DFT results

La₄Ge₃ (I4̄3d); Boltzmann equation in the hybrid HSE06; average frequency-normalised phonon broadening at 300 K at the HSE06 level: 1.3 %